intermetallic ScCuZn3 in P2_1/m
functional: DFT (r2SCAN)
ΔH_f: -0.2 eV atom⁻¹

intermetallic La2Ni3CuGa4 in P-4m2
functional: DFT (r2SCAN)
remark: elastically unstable
crystal density: 7.52 g/cm³

intermetallic ScWFe in Imma
functional: DFT (r2SCAN)
rigidity modulus: 67.2 GPa
Young's modulus of elasticity: 174 GPa
Poisson's ratio ν: 0.30
crystal density: 9.62 g/cm³
bulk modulus of elasticity: 139 GPa
A_U: 0.21

ZrPtSe3Te in Cm, at 0.5 GPa
functional: rev-vdW-DF2
calculated electronic band gap: 0.0 eV

Pa2N2S in P-3m1
functional: hybrid DFT (HSE06)
calculated minimum direct energy gap: 0.30 eV

intermetallic Co6CuGa5 in Immm
functional: DFT (r2SCAN)
remark: metallic, and in good metals electrons carry most of the heat
Pugh's ratio B/G: 1.79
v_l: 5.52 km s⁻¹
transverse speed of sound: 3.12 km s⁻¹
mean sound velocity v_m: 3.47 km s⁻¹
θ_Debye: 456 K
glass limit of κ_lat: 1.3 W/(m K)

yttrium palladium telluride (Y2PdTe3) in Pnma
functional: r2SCAN+rVV10
mean Bader basin volume V_Bader of Y: 16.4 Å^3
mean Bader basin volume V_Bader of Pd: 22.8 Å^3
mean Bader basin volume V_Bader of Te: 34.5 Å^3

TlMoHCl6 in P1
functional: r2SCAN+U+rVV10
V_zz at the H nucleus: 0.92 ×10²¹ V/m²
asymmetry parameter η of the H EFG tensor: 0.10
absolute value of eQV_zz/h at the hydrogen nucleus: 0.064 MHz
highest nuclear quadrupole resonance frequency of hydrogen: 0.049 MHz

magnesium zinc gallium oxide (MgZnGa4O8) in R3m, neutral V_Ga (6-fold site), 56-atom cell
functional: optB88-vdW
M_tot per cell: 3.001 Bohr magnetons
maximum site-projected spin moment: 0.486 Bohr magnetons

CuAlBr4 in I-4
functional: DFT (PBEsol)
elastic tensor component C33: 21.72 GPa
elastic tensor component C44: 11.67 GPa
Poisson's ratio (Hill): 0.192
polycrystalline longitudinal sound velocity: 2.167 km s⁻¹
aggregate shear-wave velocity V_S: 1.338 km s⁻¹
elastic Debye temperature θ_D: 143.6 K

NiAs (10-10) (P6_3/mmc) on top of Pt2Ge (10-10) (P-62m)
functional: r2SCAN+rVV10
work of separation per unit area: 2.16 J m-2
closest atomic contact across the interface: 2.41 Å
contact potential difference V_CPD: 0.01 eV

Bi6TeO12 in R-3, (21-34) surface, ending in 2 O over 2 O and Bi6TeO4
functional: DFT (r2SCAN)
energy of filled surface states above the top of the valence band: 0.42 eV
unoccupied surface-state position below the conduction band edge: 0.24 eV
direction-averaged surface stress (tensile positive): 0.8 N/m

intermetallic RhPd2Pt8 in C2/m
functional: DFT (r2SCAN)
Rh spin moment magnitude (with SOC): 0.75 Bohr magnetons
Pd spin moment magnitude (with SOC): 0.16 Bohr magnetons
Pt spin moment magnitude (with SOC): 0.22 Bohr magnetons
net spin magnetisation including spin-orbit coupling: 2.73 μB per formula unit

titanium chromium tin germanide (Ti6Cr6SnGe5) in P-62m, double counting: fixed, bands: r2scan, kelvin: 600
functional: r2SCAN+DMFT at 600 K with a fixed double counting
relative DMFT spectral weight of the magnetic ions at the poorer gap edge (taken as 0 for no gap or a gap set by a wide band): 0.00 %

P21/m TaSe3(001) on Fm-3m TiN(100)
functional: r2SCAN+rVV10
work of separation per unit area: 0.968 J m-2
closest atomic contact across the interface: 2.62 Å
contact potential difference V_CPD: 2.86 eV

α-BiNbO4
functional: DFT (r2SCAN)
self-trapped hole level depth: 1.36 eV
E_ST(h⁺): 0.332 eV

Li3VSiO4(CO3) in P2_1/m
functional: r2SCAN+U
volume: 10 Å^3/atom

Cu3Ga3Se2Te4 in Cc, neutral V_Ga (next to 3 Se and 1 Te), 24-atom cell
functional: DFT (r2SCAN)
average outward relaxation of the first-neighbor shell around the defect: -0.022 Å
maximum host-atom displacement: 0.171 Å

lanthanum scandium indium nitride (LaSc3InN5) in Imm2
functional: PET-OMAD-S (machine-learned potential)
volume: 13 Å^3/atom

Li7N2At in R3m
functional: r2SCAN with spin–orbit coupling
r²SCAN bandgap including SOC: 1.92 eV

titanium tungsten molybdenum boride (Ti3WMo2B4) in Amm2
functional: DFT (r2SCAN)
volume: 11 Å^3/atom

ScCuAl in Imma
functional: DFT (r2SCAN)
rigidity modulus: 65.1 GPa
Young's modulus of elasticity: 162 GPa
Poisson's ratio ν: 0.24
crystal density: 4.64 g/cm³
bulk modulus of elasticity: 106 GPa
A_U: 0.07

LaCuTeS in P2_1/c
functional: r2SCAN shifted to the HSE06 gap
calculated energy difference ΔE (absorption onset minus band gap): 0.04 eV
direct absorption onset at α = 10 μm⁻¹: 2.27 eV
α_dir(589 nm): 5.3 per μm
ideal solar cell efficiency for a 0.5 μm thick absorber with direct absorption only: 29.8 %

Cr6Ga3CN2 in P6_3/mcm
functional: DFT (r2SCAN)
ΔH_f: -0.3 eV atom⁻¹

intermetallic In5GaSn in Imma
functional: DFT (r2SCAN)
4p orbital population per Ga atom (occupied states): 1.9
centre of gravity of the occupied Ga 4p states with respect to the Fermi energy: -4.02 eV
5s orbital population per Sn atom (occupied states): 1.6
centre of gravity of the occupied Sn 5s states with respect to the Fermi energy: -6.43 eV
5p orbital population per Sn atom (occupied states): 2.2
centre of gravity of the occupied Sn 5p states with respect to the Fermi energy: -3.06 eV

lanthanum iridium phosphide (LaIrP) in P2_13
functional: DFT (r2SCAN)
elastic constant C11: 164 GPa
elastic constant C12: 121 GPa
elastic constant C44: 41.7 GPa

TlMgBr2Cl in P4/mmm
functional: r2SCAN+rVV10
convex hull distance ΔE_hull: 46 meV per atom
cohesive energy per atom: 3.21 eV atom⁻¹
crystal density: 5.17 g/cm³
DFT+SOC formation energy: -1.485 eV atom⁻¹

Bi3O4Cl in P4/mmm
functional: DFT (r2SCAN)
ΔH_f: -1.4 eV atom⁻¹

CdTe/Mg0.3125Hg0.6875Te, (001) orientation, at the in-plane lattice constant of CdTe
functional: HSE06 with spin–orbit coupling
conduction band discontinuity ΔE_c (positive if higher in the second layer): -0.575 eV
valence band discontinuity ΔE_v (positive if higher in the first layer): -0.168 eV
calculated band gap E_g of the first layer: 1.266 eV
calculated band gap E_g of the second layer: 0.524 eV

a-As–Se (52 at.% As and 48 at.% Se)
functional: r2SCAN+D3
remark: a learned potential made the glass
calculated E_gap (excl. tail states): 1.554 eV

intermetallic La4AgZn3 in P4/mmm
functional: MVS
DOS within ~0.4 eV of E_F: 0.941 states/eV per atom

ordered Mg2.5Zn0.5Ga in P6_3/mmc
functional: DFT (r2SCAN)
intensity reflection coefficient at 450 nm: 79 %
intensity reflection coefficient at 550 nm: 76 %
intensity reflection coefficient at 633 nm: 72 %
intensity reflection coefficient at 650 nm: 71 %